Simulation summary

r2SCAN+rVV10 gives C17H18N2O2 in P-1, #2 an E_hull of 151 meV atom⁻¹, a cohesive energy per atom of 4.99 eV per atom and a density of 1.36 g/cm^3. r2SCAN+rVV10 gives K2CuSnCl5 in Cmc2_1, #36 a formation energy of -1.57 eV per atom.